DFT results

Task: estimate the r2SCAN+rVV10 result for C10H12Cl2O4 [P21/c].
Answer: C–H nearest-neighbor distance 1.08 Å, C–O nearest-neighbor distance 1.22 Å and C–Cl nearest-neighbor distance 1.81 Å

Q: What does r2SCAN give for CaIn2N2 [No. 166]?
A: The In–N nearest-neighbor distance is 2.25 Å and the Ca–N nearest-neighbor distance is 2.49 Å.

Q: What does r2SCAN+rVV10 give for ScPSe4 [P-1]?
A: The P–Se nearest-neighbor distance is 2.17 Å and the Sc–Se nearest-neighbor distance is 2.67 Å.

Q: What does r2SCAN give for KEu(SO4)2·H2O [No. 14]?
A: The H–O nearest-neighbor distance is 0.97 Å, the S–O nearest-neighbor distance is 1.46 Å, the Eu–O nearest-neighbor distance is 2.36 Å and the K–O nearest-neighbor distance is 2.74 Å.

Q: What does r2SCAN+U give for Ni2PtUO8 [No. 65]?
A: The Pt–O nearest-neighbor distance is 1.92 Å, the Ni–O nearest-neighbor distance is 1.98 Å and the U–O nearest-neighbor distance is 1.98 Å.

Task: estimate the r2SCAN result for Sc2FeC2 [No. 12].
Answer: Fe–C nearest-neighbor distance 1.89 Å and Sc–C nearest-neighbor distance 2.20 Å

Task: estimate the r2SCAN result for CoNiAs [Amm2].
Answer: Ni–As nearest-neighbor distance 2.26 Å and Co–As nearest-neighbor distance 2.41 Å

Task: estimate the r2SCAN result for Ag6PbF12 [R-3].
Answer: Pb–F nearest-neighbor distance 2.09 Å and Ag–F nearest-neighbor distance 2.20 Å

Task: estimate the r2SCAN result for Pd6ZnSb [No. 123].
Answer: shortest Pd–Pd distance 2.73 Å, Pd–Sb nearest-neighbor distance 2.78 Å and Pd–Zn nearest-neighbor distance 2.78 Å

Task: estimate the r2SCAN+U result for RbCaUBr6 [No. 163].
Answer: Ca–Br nearest-neighbor distance 2.90 Å, U–Br nearest-neighbor distance 2.93 Å and Rb–Br nearest-neighbor distance 3.46 Å

Task: estimate the r2SCAN result for MgIn5 [P-6m2].
Answer: Mg–In nearest-neighbor distance 3.12 Å and shortest In–In distance 3.29 Å

Q: What does r2SCAN give for YbTi2Al20 [No. 227]?
A: The Ti–Al nearest-neighbor distance is 2.58 Å, the shortest Al–Al distance is 2.69 Å and the Yb–Al nearest-neighbor distance is 3.15 Å.

Q: What does r2SCAN+rVV10 give for LaMnSb3 [No. 57]?
A: The Mn–Sb nearest-neighbor distance is 2.72 Å, the shortest Sb–Sb distance is 3.10 Å and the La–Sb nearest-neighbor distance is 3.32 Å.

Q: What does r2SCAN give for CaFeZnP [P4/nmm]?
A: The Fe–P nearest-neighbor distance is 2.29 Å, the shortest Zn–Zn distance is 2.63 Å and the Ca–P nearest-neighbor distance is 2.96 Å.

Task: estimate the r2SCAN+U result for SrMoF6 [No. 148].
Answer: Mo–F nearest-neighbor distance 1.97 Å and Sr–F nearest-neighbor distance 2.42 Å

Task: estimate the r2SCAN result for FrSb(PO4)2 [No. 147].
Answer: P–O nearest-neighbor distance 1.48 Å, Sb–O nearest-neighbor distance 1.96 Å and Fr–O nearest-neighbor distance 3.19 Å

Task: estimate the r2SCAN+rVV10 result for YPTeS3 [P-1].
Answer: P–S nearest-neighbor distance 2.07 Å, P–Te nearest-neighbor distance 2.40 Å and Y–S nearest-neighbor distance 2.81 Å

Q: What does r2SCAN give for LaRu6Ge3Si [No. 187]?
A: The Ru–Si nearest-neighbor distance is 2.48 Å, the Ru–Ge nearest-neighbor distance is 2.51 Å and the La–Ge nearest-neighbor distance is 3.12 Å.

Task: estimate the r2SCAN result for Cu2TeS [R3m].
Answer: Cu–S nearest-neighbor distance 2.19 Å and Cu–Te nearest-neighbor distance 2.53 Å

Q: What does r2SCAN give for YCuIn5 [No. 123]?
A: The Cu–In nearest-neighbor distance is 2.76 Å, the shortest In–In distance is 2.97 Å and the Y–In nearest-neighbor distance is 3.24 Å.

Task: estimate the r2SCAN result for BaCo2GeAs [I4mm].
Answer: Co–As nearest-neighbor distance 2.31 Å, Co–Ge nearest-neighbor distance 2.33 Å and Ba–As nearest-neighbor distance 3.41 Å

Q: What does r2SCAN give for WMnFe [No. 166]?
A: The shortest Fe–Fe distance is 2.28 Å, the shortest Mn–Mn distance is 2.37 Å, the Mn–Fe nearest-neighbor distance is 2.40 Å, the W–Fe nearest-neighbor distance is 2.76 Å and the W–Mn nearest-neighbor distance is 2.77 Å.

Q: What does r2SCAN+rVV10 give for Ba2ZnAs2 [No. 72]?
A: The Zn–As nearest-neighbor distance is 2.58 Å and the Ba–Zn nearest-neighbor distance is 3.25 Å.

Task: estimate the r2SCAN result for Pd8Sn2Se [C2/m].
Answer: Pd–Se nearest-neighbor distance 2.42 Å and Pd–Sn nearest-neighbor distance 2.72 Å